Crystal; Symmetry; Method; Result
GaPSe2S2; P21/c; r2SCAN; "unit cell volume (24 atoms) 635.3 Å³; volume per atom 26.47 Å³"
Co2CuGe3; C2/m; r2SCAN; "unit cell volume 649.4 Å³; number of formula units Z 8; volume per atom 13.53 Å³"
fluorite-type PtAl2; Fm-3m; EAM (force field); "unit cell volume (12 atoms) 202.7 Å³; volume per atom 16.90 Å³"
Y3CuNi2; P4/mmm; HSE06; "unit cell volume (6 atoms) 119.4 Å³; volume per atom 19.90 Å³"
Cd₇S₂Se₃Te₂; R3m; Stillinger-Weber (force field); unit cell volume (hexagonal axes, 42 atoms) 1196 Å³
rubidium barium cobalt hydride (RbBaCoH₆); F-43m; r2SCAN; unit cell volume (36 atoms) 504.0 Å³
In; I4/mmm; r2SCAN; unit cell volume (2 atoms) 52.68 Å³
WZnAl₂ intermetallic; Pmm2; PBEsol; "unit cell volume 59.65 Å³; number of atoms in the cell 4"